Crystal; Symmetry; Functional; Remark; Result
Ti5Cr5La8Ca2O30; P-1; r2SCAN+U shifted to the HSE06 gap; -; "computed absorption edge offset above Eg 0.37 eV; optical absorption edge at 10 μm⁻¹ (direct transitions only) 1.59 eV; direct absorption coefficient at 589 nm 7.3 per μm; ideal solar cell efficiency η (thickness L = 0.5 μm, direct absorption) 21.0 %"
FeCu2GeTe4; I-42m; r2SCAN+rVV10 shifted to the HSE06 gap; -; "computed absorption edge offset above Eg 0.53 eV; optical absorption edge at 10 μm⁻¹ (direct transitions only) 1.27 eV; direct absorption coefficient at 589 nm 44 per μm; ideal solar cell efficiency η (thickness L = 0.5 μm, direct absorption) 13.5 %"
Ca2Rb2AsP; P4mm; r2SCAN+rVV10 shifted to the HSE06 gap; -; "computed absorption edge offset above Eg 0.33 eV; optical absorption edge at 10 μm⁻¹ (direct transitions only) 2.86 eV; direct absorption coefficient at 589 nm 0.00 per μm; ideal solar cell efficiency η (thickness L = 0.5 μm, direct absorption) 10.5 %"
Co2Ba3O8; R-3m; r2SCAN+U shifted to the HSE06 gap; -; "computed absorption edge offset above Eg 0.08 eV; optical absorption edge at 10 μm⁻¹ (direct transitions only) 2.84 eV; direct absorption coefficient at 589 nm 0.00 per μm; ideal solar cell efficiency η (thickness L = 0.5 μm, direct absorption) 7.7 %"
ScSb3Te6; R-3m; r2SCAN+rVV10 shifted to the HSE06 gap; -; "computed absorption edge offset above Eg 0.32 eV; optical absorption edge at 10 μm⁻¹ (direct transitions only) 1.48 eV; direct absorption coefficient at 589 nm 62 per μm; ideal solar cell efficiency η (thickness L = 0.5 μm, direct absorption) 24.2 %"
YSrON; Pbcm; r2SCAN shifted to the HSE06 gap; -; "computed absorption edge offset above Eg 0.20 eV; optical absorption edge at 10 μm⁻¹ (direct transitions only) 3.41 eV; direct absorption coefficient at 589 nm 0.00 per μm; ideal solar cell efficiency η (thickness L = 0.5 μm, direct absorption) 12.1 %"
NbKS4; C2/c; r2SCAN+rVV10 shifted to the HSE06 gap; -; "computed absorption edge offset above Eg 0.17 eV; optical absorption edge at 10 μm⁻¹ (direct transitions only) 1.94 eV; direct absorption coefficient at 589 nm 13 per μm; ideal solar cell efficiency η (thickness L = 0.5 μm, direct absorption) 25.9 %"
MnBaSiSe4; P21/m; r2SCAN+rVV10 shifted to the HSE06 gap; -; "computed absorption edge offset above Eg 0.56 eV; optical absorption edge at 10 μm⁻¹ (direct transitions only) 3.42 eV; direct absorption coefficient at 589 nm 0.00 per μm; ideal solar cell efficiency η (thickness L = 0.5 μm, direct absorption) 6.5 %"
Pb2SeBr2; R-3m; r2SCAN shifted to the HSE06 gap + SOC; -; "computed absorption edge offset above Eg 0.13 eV; optical absorption edge at 10 μm⁻¹ (direct transitions only) 2.42 eV; direct absorption coefficient at 589 nm 2.7 per μm; ideal solar cell efficiency η (thickness L = 0.5 μm, direct absorption) 27.6 %"
AlGeSe; R-3m; r2SCAN+rVV10 shifted to the HSE06 gap; -; "computed absorption edge offset above Eg 0.49 eV; optical absorption edge at 10 μm⁻¹ (direct transitions only) 2.86 eV; direct absorption coefficient at 589 nm 1.4 per μm; ideal solar cell efficiency η (thickness L = 0.5 μm, direct absorption) 19.2 %"
Pt3NiO8; R-3m; r2SCAN+rVV10 shifted to the HSE06 gap; -; "computed absorption edge offset above Eg 0.08 eV; optical absorption edge at 10 μm⁻¹ (direct transitions only) 2.30 eV; direct absorption coefficient at 589 nm 2.5 per μm; ideal solar cell efficiency η (thickness L = 0.5 μm, direct absorption) 22.5 %"
AgGdRaS3; C2/m; r2SCAN+rVV10 shifted to the HSE06 gap; -; "computed absorption edge offset above Eg 0.55 eV; optical absorption edge at 10 μm⁻¹ (direct transitions only) 3.24 eV; direct absorption coefficient at 589 nm 0.012 per μm; ideal solar cell efficiency η (thickness L = 0.5 μm, direct absorption) 11.5 %"
Ra2PCl; R-3m; r2SCAN+rVV10 shifted to the HSE06 gap; -; "computed absorption edge offset above Eg 0.01 eV; optical absorption edge at 10 μm⁻¹ (direct transitions only) 2.54 eV; direct absorption coefficient at 589 nm 4.9 per μm; ideal solar cell efficiency η (thickness L = 0.5 μm, direct absorption) 24.6 %"
Al3Bi5Br12; R-3c; r2SCAN+rVV10 shifted to the HSE06 gap; -; "computed absorption edge offset above Eg 0.05 eV; optical absorption edge at 10 μm⁻¹ (direct transitions only) 2.31 eV; direct absorption coefficient at 589 nm 0.00 per μm; ideal solar cell efficiency η (thickness L = 0.5 μm, direct absorption) 17.4 %"
Ag2NaRb3As2; Pm; r2SCAN+rVV10 shifted to the HSE06 gap; -; "computed absorption edge offset above Eg 0.35 eV; optical absorption edge at 10 μm⁻¹ (direct transitions only) 2.17 eV; direct absorption coefficient at 589 nm 6.2 per μm; ideal solar cell efficiency η (thickness L = 0.5 μm, direct absorption) 20.9 %"
CuAuF6; R-3; r2SCAN shifted to the HSE06 gap; -; "computed absorption edge offset above Eg 0.22 eV; optical absorption edge at 10 μm⁻¹ (direct transitions only) 1.52 eV; direct absorption coefficient at 589 nm 57 per μm; ideal solar cell efficiency η (thickness L = 0.5 μm, direct absorption) 26.3 %"
AcSm2Cs3Te6; C2/m; r2SCAN+rVV10 shifted to the HSE06 gap; 4f levels left out; "computed absorption edge offset above Eg 0.59 eV; optical absorption edge at 10 μm⁻¹ (direct transitions only) 2.83 eV; direct absorption coefficient at 589 nm 0.00 per μm; ideal solar cell efficiency η (thickness L = 0.5 μm, direct absorption) 7.0 %"
AgTl2KF8; Pmmm; r2SCAN shifted to the HSE06 gap; -; "computed absorption edge offset above Eg 0.41 eV; optical absorption edge at 10 μm⁻¹ (direct transitions only) 4.75 eV; direct absorption coefficient at 589 nm 0.86 per μm; ideal solar cell efficiency η (thickness L = 0.5 μm, direct absorption) 17.0 %"
Zn4SeS3; R3m; r2SCAN shifted to the HSE06 gap; -; "computed absorption edge offset above Eg 0.12 eV; optical absorption edge at 10 μm⁻¹ (direct transitions only) 4.32 eV; direct absorption coefficient at 589 nm 0.00 per μm; ideal solar cell efficiency η (thickness L = 0.5 μm, direct absorption) 6.2 %"
ScBeKTe3; Cmcm; r2SCAN+rVV10 shifted to the HSE06 gap; -; "computed absorption edge offset above Eg 0.15 eV; optical absorption edge at 10 μm⁻¹ (direct transitions only) 2.31 eV; direct absorption coefficient at 589 nm 4.5 per μm; ideal solar cell efficiency η (thickness L = 0.5 μm, direct absorption) 25.3 %"
Ag2BaSeS; I4cm; r2SCAN+rVV10 shifted to the HSE06 gap; -; "computed absorption edge offset above Eg 0.08 eV; optical absorption edge at 10 μm⁻¹ (direct transitions only) 3.04 eV; direct absorption coefficient at 589 nm 4.7 per μm; ideal solar cell efficiency η (thickness L = 0.5 μm, direct absorption) 26.2 %"
CrAg2TlF8; P2/m; r2SCAN+U shifted to the HSE06 gap; -; "computed absorption edge offset above Eg 0.26 eV; optical absorption edge at 10 μm⁻¹ (direct transitions only) 3.02 eV; direct absorption coefficient at 589 nm 0.00 per μm; ideal solar cell efficiency η (thickness L = 0.5 μm, direct absorption) 13.6 %"
AuTlBr2Cl2; C2/c; r2SCAN+rVV10 shifted to the HSE06 gap; -; "computed absorption edge offset above Eg 0.00 eV; optical absorption edge at 10 μm⁻¹ (direct transitions only) 2.41 eV; direct absorption coefficient at 589 nm 0.00 per μm; ideal solar cell efficiency η (thickness L = 0.5 μm, direct absorption) 14.9 %"
ThCeCa2As4; P2/m; r2SCAN+rVV10 shifted to the HSE06 gap; -; "computed absorption edge offset above Eg 0.15 eV; optical absorption edge at 10 μm⁻¹ (direct transitions only) 1.24 eV; direct absorption coefficient at 589 nm 34 per μm; ideal solar cell efficiency η (thickness L = 0.5 μm, direct absorption) 25.6 %"
Ba3TeSe2; P-3m1; r2SCAN+rVV10 shifted to the HSE06 gap; -; "computed absorption edge offset above Eg 0.35 eV; optical absorption edge at 10 μm⁻¹ (direct transitions only) 3.06 eV; direct absorption coefficient at 589 nm 0.00 per μm; ideal solar cell efficiency η (thickness L = 0.5 μm, direct absorption) 6.6 %"
Cs2Sc2ZrSe6; C2/m; r2SCAN+rVV10 shifted to the HSE06 gap; -; "computed absorption edge offset above Eg 0.69 eV; optical absorption edge at 10 μm⁻¹ (direct transitions only) 2.62 eV; direct absorption coefficient at 589 nm 0.00 per μm; ideal solar cell efficiency η (thickness L = 0.5 μm, direct absorption) 7.8 %"
HgCuSeCl; Pbam; r2SCAN shifted to the HSE06 gap; -; "computed absorption edge offset above Eg 0.35 eV; optical absorption edge at 10 μm⁻¹ (direct transitions only) 2.55 eV; direct absorption coefficient at 589 nm 4.1 per μm; ideal solar cell efficiency η (thickness L = 0.5 μm, direct absorption) 19.3 %"
Ti2CeLaO6; Pmn21; r2SCAN+U shifted to the HSE06 gap; -; "computed absorption edge offset above Eg 0.47 eV; optical absorption edge at 10 μm⁻¹ (direct transitions only) 2.25 eV; ideal solar cell efficiency η (thickness L = 0.5 μm, direct absorption) 16.3 %"
Ag2SrSe2; I4/mmm; r2SCAN shifted to the HSE06 gap; -; "computed absorption edge offset above Eg 0.24 eV; optical absorption edge at 10 μm⁻¹ (direct transitions only) 2.37 eV; direct absorption coefficient at 589 nm 7.0 per μm; ideal solar cell efficiency η (thickness L = 0.5 μm, direct absorption) 25.3 %"
Mo6Fe4Mg3O24; P-1; r2SCAN+U shifted to the HSE06 gap; -; "computed absorption edge offset above Eg 0.07 eV; optical absorption edge at 10 μm⁻¹ (direct transitions only) 3.93 eV; direct absorption coefficient at 589 nm 2.2 per μm; ideal solar cell efficiency η (thickness L = 0.5 μm, direct absorption) 21.6 %"
Ag3OF; P21/c; r2SCAN shifted to the HSE06 gap; -; "computed absorption edge offset above Eg 0.24 eV; optical absorption edge at 10 μm⁻¹ (direct transitions only) 1.56 eV; direct absorption coefficient at 589 nm 20 per μm; ideal solar cell efficiency η (thickness L = 0.5 μm, direct absorption) 24.5 %"
KAuNpS3; Cmcm; r2SCAN+rVV10 shifted to the HSE06 gap; -; "computed absorption edge offset above Eg 0.05 eV; optical absorption edge at 10 μm⁻¹ (direct transitions only) 2.30 eV; direct absorption coefficient at 589 nm 2.0 per μm; ideal solar cell efficiency η (thickness L = 0.5 μm, direct absorption) 20.7 %"